Computed values

When Gd2ZrO5 [No. 63] is calculated with r2SCAN meta-GGA, the unit cell volume (32 atoms) is 517.4 Å³.
We ran r2SCAN meta-GGA on In31MoO32 [No. 99] and found that its cell volume is 1164 Å³ and its number of atoms in the cell is 64.
We ran r2SCAN meta-GGA on SnPbGe10S2Se10 [Cm] and found that its unit cell volume (48 atoms) is 1164 Å³ and its volume per atom is 24.25 Å³.
When LaRuGeF [P4/nmm] is calculated with r2SCAN meta-GGA, the volume of the unit cell is 145.3 Å³, the number of formula units Z is 2 and the volume per atom is 18.16 Å³.
We ran r2SCAN meta-GGA on SnSiN2O [Cc] and found that its unit cell volume is 297.6 Å³, its number of atoms in the cell is 20 and its volume per atom is 14.88 Å³.
We ran r2SCAN meta-GGA on Zr2N [No. 136] and found that its cell volume V is 96.84 Å³, its number of atoms in the cell is 6 and its volume per atom is 16.14 Å³.
We ran GFN1-xTB (tight binding) on PbSe (lead monoselenide) [No. 139] and found that its cell volume V (Z = 2) is 104.0 Å³.
When ilmenite-type ZnSiO3 [R-3] is calculated with rigid-ion Morse (force field), the unit cell volume (hexagonal axes) is 272.1 Å³ and the number of formula units Z is 6.